compound & space group & case & theory & result \\
\hline
orthorhombic FeCoNi$_3$ & No. 63 & - & PET-OMat-S (machine-learned potential) & formation energy from the elements -0.05 eV/atom \\
orthorhombic YRuZn & No. 74 & - & DFT (r2SCAN) & shear modulus of elasticity 40.3 GPa; Young's modulus E 109 GPa; Poisson ratio 0.35; density 7.91 g/cm3; hydrostatic bulk modulus 119 GPa; universal anisotropy 1.6 \\
cubic La$_3$Au$_3$Bi$_4$ & No. 220 & La vacancy defect (VLa), in the growth that favours it most & r²SCAN+rVV10 with HSE06 band edges & ΔH$_f$ (E$_F$ = E$_{VBM}$ + E$_g$/2) 1.84 eV \\
tetragonal Ag$_2$GaAlS$_4$ & No. 82 & interstitial H atom (H$_\text{i}$) & hybrid DFT (HSE06) & (1−/1+) defect level above the top of the valence band 1.99 eV; (1−/1+) defect level below the bottom of the conduction band 0.72 eV \\